DFT results

Q: What does r²SCAN give for monoclinic Ge1 N1 Th1 (P2_1/m, No. 11)?
A: The bulk modulus is 74 GPa.